DFT results

| crystal | symmetry | functional | result |
|---|---|---|---|
| Ba₂CmRuO₆ | Fm3̄m | r2SCAN | net moment 4 μB per formula unit; magnetisation 0.31 T |
| Cm₂H₄Te | R3̄m | r2SCAN | net moment 0.00 μB per formula unit |
| CmCoH6 | R-3m | r2SCAN | net moment 7 μB per formula unit; magnetisation 1.32 T |
| TlRa₂Cu₂CmO₇ | Pmm2 | r2SCAN+U | net moment 0.00 μB per formula unit |
| NaCmNb₄O₁₂ | I4/mmm | r2SCAN | net moment 0.00 μB per formula unit |